DFT results

Crystal & Symmetry & Case & Method & Remark & Result \\
\hline
K$_{2}$NaCrH$_{6}$ & Fm$\bar{3}$m & - & r2SCAN & - & E$_{hull}$ 0.0 meV/atom; cohesive energy per atom 2.34 eV per atom; D$_{calc}$ 1.98 g/cm3 \\
KInF4 & Pnma & - & r²SCAN shifted to the HSE06 gap & - & static index of refraction (electronic only) 1.42; high-frequency dielectric constant 2.02; RI at 589 nm 1.43; Δn (long-wavelength limit) 0.017; double refraction for 589 nm light 0.018; Abbe's number 80 \\
SiClF$_{3}$ & Cmc2$_{1}$ & at 3 gigapascals & HSE06+D3 & - & calculated direct band gap 8.174 eV \\
V$_{5}$Cr$_{3}$ & P4/mmm & - & r2SCAN & - & magnetic polarization J 0.13 T; spin polarization of the density of states at the Fermi level -40 % \\
V$_{4}$CoAuC$_{2}$ & P$\bar{6}$m2 & - & r2SCAN & - & Co-site V$_{zz}$ -6.47 ×10²¹ V/m²; magnitude of C$_{Q}$(Co) 65.7 MHz; highest Co NQR frequency 14.1 MHz \\
amorphous C:H (70 at.% C and 30 at.% H, density 2.675 g/cm³) & - & - & r²SCAN+rVV10 & a learned potential made the glass; the glass is under strong stress; this method failed its lab check; its conductivities tend to be low & AF thermal conductivity at 300 K 2.03 W/(m K); D$_{th}$ at 300 K 1.04 mm²/s \\
BaMgZn2 & R3m & -2% uniaxial strain along [0001] & r2SCAN & doubtful & strain energy per atom 1.702 meV/atom \\
CrNi$_{2}$Pd$_{9}$ & P4/mmm & - & r²SCAN with spin–orbit coupling & - & magnetocrystalline anisotropy constant -0.56 MJ/m³; E$_{MCA}$ -0.20 meV per magnetic atom \\
MgIn$_{2}$(BO$_{3}$)$_{2}$ & P$\bar{1}$ & - & r2SCAN & without LO-TO splitting & highest-frequency Γ mode without LO–TO splitting 1326 cm^-1 \\
AlF$_{3}$ & Im$\bar{3}$ & at 600 kelvin & r2SCAN & - & cubic force at classical thermal amplitudes (% of harmonic) 19; 100 × τ$_{4ph}$⁻¹/τ$_{total}$⁻¹ for heat-carrying modes 13; wave-like tunneling share of κ$_{L}$ in percent 17 \\
Ba$_{3}$CoMn$_{2}$O$_{9}$ & C2/m & - & r²SCAN+U shifted to the HSE06 gap & - & static index of refraction (electronic only) 2.32; high-frequency dielectric constant 5.36; RI at 589 nm 2.44; Δn (long-wavelength limit) 0.171; double refraction for 589 nm light 0.215; Abbe's number 12 \\
Sr$_{2}$InSn$_{6}$ & Immm & tin-119 Mössbauer spectra & r2SCAN & - & mean isomer shift δ with respect to CaSnO$_{3}$ or SnO$_{2}$ 2.34 mm/s \\